Q: What does r2SCAN give for LaBeH5 in Imm2?
A: The quadrupole coupling size (Be) is 0.430 MHz and the highest NQR line (Be) is 0.215 MHz.

Q: What does r2SCAN give for HfMoCr intermetallic in Imma?
A: The quadrupole coupling size (Mo) is 2.67 MHz, the highest NQR line (Mo) is 0.762 MHz, the field gradient Vzz (Cr) is 1.99 ×10²¹ V/m², the field gradient's asymmetry (Cr) is 0.59, the quadrupole coupling size (Cr) is 7.20 MHz and the highest NQR line (Cr) is 3.81 MHz.

Task: estimate the r2SCAN+rVV10 result for chalcopyrite ZnGeSb2 in I-42d.
Answer: quadrupole coupling size (Ge) 1.95 MHz, highest NQR line (Ge) 0.324 MHz, field gradient Vzz (Sb) -28.4 ×10²¹ V/m², field gradient's asymmetry (Sb) 0.68, quadrupole coupling size (Sb) 373 MHz and highest NQR line (Sb) 104 MHz

Q: What does r2SCAN give for aluminum orthotantalate in Pbcn?
A: The quadrupole coupling size (Ta) is 869 MHz and the highest NQR line (Ta) is 180 MHz.

Q: What does r2SCAN give for CoNi4Zn in P4/mmm?
A: The quadrupole coupling size (Zn) is 7.60 MHz and the highest NQR line (Zn) is 2.28 MHz.

Q: What does r2SCAN give for the vanadium nickel germanide V2NiGe in P4/mmm?
A: The quadrupole coupling size (Ni) is 17.9 MHz, the highest NQR line (Ni) is 8.93 MHz, the field gradient Vzz (Ge) is -5.60 ×10²¹ V/m², the field gradient's asymmetry (Ge) is 0.00, the quadrupole coupling size (Ge) is 26.5 MHz and the highest NQR line (Ge) is 4.42 MHz.

Q: What does r2SCAN give for CaIrZnSn intermetallic in Cmc21?
A: The quadrupole coupling size (Zn) is 14.1 MHz, the highest NQR line (Zn) is 4.22 MHz, the field gradient Vzz (Sn) is 10.8 ×10²¹ V/m² and the field gradient's asymmetry (Sn) is 0.05.

Task: estimate the r2SCAN+rVV10 result for K3AlBi2 intermetallic in Ibam.
Answer: quadrupole coupling size (Bi) 411 MHz and highest NQR line (Bi) 68.3 MHz

Q: What does r2SCAN+rVV10 give for C10H10N2O2 in P21/c?
A: The quadrupole coupling size (N) is 4.56 MHz and the highest NQR line (N) is 3.93 MHz.

Task: estimate the r2SCAN+rVV10 result for 1T-tantalum disulphide in P-3m1.
Answer: quadrupole coupling size (S) 1.61 MHz and highest NQR line (S) 0.807 MHz

Task: estimate the r2SCAN+U result for K2Co3AcF12 in R-3.
Answer: quadrupole coupling size (Co) 97.7 MHz, highest NQR line (Co) 19.8 MHz, field gradient Vzz (Ac) 33.1 ×10²¹ V/m² and field gradient's asymmetry (Ac) 0.00

Q: What does r2SCAN give for NaCuPS4 in I4/mcm?
A: The quadrupole coupling size (S) is 27.7 MHz and the highest NQR line (S) is 14.7 MHz.